Computed values

At the DFT (LDA) level, CdHgTe₂ (R3m, rhombohedral) shows a volume of the unit cell (hexagonal axes) of 411.6 Å³ and a number of atoms in the cell of 12.
According to DFT-PBEsol, tetragonal ZrO₂ has a volume of the unit cell (6 atoms) of 66.59 Å³ and a volume per atom of 11.10 Å³.
At the DFT-PBEsol level, Pd₁₃Ti₃ (P6̄m2, hexagonal) shows a volume of the unit cell of 232.2 Å³ and a number of formula units Z of 1.
At the DFT (LDA) level, CrBr₂ (C2/m, monoclinic) (remark: not the ground state) shows a volume of the unit cell of 141.9 Å³ and a number of formula units Z of 2.
At the DFT-HSE06 level, AlTaZrC (Cm, monoclinic) shows a volume of the unit cell (24 atoms) of 373.0 Å³ and a volume per atom of 15.54 Å³.
According to SevenNet-l3i5 (machine-learned potential), Hf₄GeAlC₂ (P6̄m2, hexagonal) has a volume of the unit cell of 131.9 Å³ and a number of atoms in the cell of 8.
At the rev-vdW-DF2 level, SnPbSe₂ (P2₁/m, monoclinic) shows a volume of the unit cell of 223.7 Å³ and a number of formula units Z of 2.
At the DFT-PBEsol level, Ti₂W₃ (I4/mmm, tetragonal) shows a volume of the unit cell of 158.2 Å³ and a number of formula units Z of 2.